First-principles data

formula & method & result \\
\hline
tetragonal Ca₄As₂O(001) covered by TiSi₂(010) (Cmcm) & r2SCAN+rVV10 & shortest distance across the interface 2.68 angstrom; interface dipole barrier 1.27 eV \\
C2/m Ni3Sn4(100) on Pna21 ZnSiN2(120) & r2SCAN+rVV10 & shortest distance across the interface 1.84 angstrom \\
Imm2 Cu2GeTe3(010) on P63/mmc MoSe2(0001) & r2SCAN+rVV10 & shortest distance across the interface 3.42 angstrom; interface dipole barrier 0.01 eV \\
Pm-3m SrMg(111) on Pmn21 AgCu2PS4(110) & r2SCAN+rVV10 & shortest distance across the interface 2.51 angstrom; interface dipole barrier -1.90 eV \\
orthorhombic PbBr₂(001) covered by orthorhombic NiSi(111) & r2SCAN+rVV10 & shortest distance across the interface 2.33 angstrom; interface dipole barrier 0.19 eV \\
bixbyite Lu₂O₃(100) covered by monoclinic Nb₂Se₃(101̄) & r2SCAN+rVV10 & shortest distance across the interface 1.94 angstrom; interface dipole barrier 0.74 eV \\
B1 MgO(100) covered by monoclinic ZrTe₃(001) & r2SCAN+rVV10 & shortest distance across the interface 3.31 angstrom; interface dipole barrier -0.0846 eV \\
cubic In₂O₃(100) covered by orthorhombic ScAlN₂(010) [wurtzite (10-10)] & r2SCAN+rVV10 & shortest distance across the interface 1.96 angstrom \\
tetragonal CdSiAs₂(110) covered by face-centered cubic Pt(100) & r2SCAN+rVV10 & shortest distance across the interface 2.30 angstrom; interface dipole barrier 1.58 eV \\
cubic SrZrO₃(100) covered by rutile-type RuO₂(100) & r2SCAN+rVV10 & shortest distance across the interface 2.01 angstrom; interface dipole barrier 1.62 eV \\
orthorhombic GeSe(100) covered by face-centered cubic Al(111) & r2SCAN+rVV10 & shortest distance across the interface 2.83 angstrom; interface dipole barrier -0.132 eV \\
t-HfO₂(001) covered by tetragonal FePt(100), coincidence cell 2 & r2SCAN+rVV10 & shortest distance across the interface 2.00 angstrom; interface dipole barrier -0.550 eV \\